Simulation summary

Crystal	Space group	Functional	Result	measured
CeNiPuO$_6$	P$\bar{3}$1c	r²SCAN+U	hull distance 164 meV/atom; density 7.45 g/cm3	-
zinc-blende ZnO	-	r2SCAN meta-GGA	hull distance 9 meV/atom; atomisation energy per atom 3.78 eV/atom; density 5.73 g/cm3	ZnO (hexagonal, P63mc): cohesive energy = 724 kJ/mol (atomization energy at 0 K); ZnO (phase not stated): density = 5.68 g/cm³ (single crystal, hexagonal, class 6mm)
Cs$_3$La$_2$YTe$_6$	C2/m	r²SCAN+rVV10	hull distance 5 meV/atom; atomisation energy per atom 4.24 eV/atom; density 5.10 g/cm3; energy of formation including the spin-orbit interaction -1.720 eV/atom	-
CsNaVTe$_3$	Cmcm	r²SCAN+rVV10	hull distance 71 meV/atom; atomisation energy per atom 3.22 eV/atom; density 4.48 g/cm3; energy of formation including the spin-orbit interaction -0.819 eV/atom	-
C$_8$H$_3$B$_2$Br$_4$MnO$_3$	P$\bar{1}$	r²SCAN+rVV10	hull distance 456 meV/atom; atomisation energy per atom 5.12 eV/atom; density 2.60 g/cm3	-
C$_{13}$H$_{15}$NO$_6$	P2$_1$	r²SCAN+rVV10	hull distance 263 meV/atom; atomisation energy per atom 4.82 eV/atom; density 1.60 g/cm3	-
LiYPaSe4	Imma	r²SCAN+rVV10	hull distance 45 meV/atom; atomisation energy per atom 5.16 eV/atom; density 5.35 g/cm3; energy of formation including the spin-orbit interaction -1.778 eV/atom	-
SrCaHgP$_2$	Cmc2$_1$	r²SCAN+rVV10	hull distance 0.0 meV/atom; atomisation energy per atom 3.43 eV/atom; density 5.30 g/cm3; energy of formation including the spin-orbit interaction -1.053 eV/atom	-